Calculations on Tl5ICl8 [I-4, No. 82] with r²SCAN+rVV10 yield a ΔEf of -0.97 eV atom⁻¹.